Simulation summary

Q: What does PBEsol give for MgCdZn2Te4 (I-42m) (remark: without LO-TO splitting)?
A: The highest Γ-point phonon frequency is 266 1/cm.

Q: What does a search for surface states (r²SCAN) give for NdLuO₃ (No. 62) (face: (1 2 1), atoms: as cut) (remark: 4f levels left out)?
A: The computed part of the energy gap E_g taken up by surface states is 2.88 eV, the computed extent of occupied surface states into the band gap is 1.64 eV and the computed intrusion of empty surface bands into the bulk gap is 1.24 eV.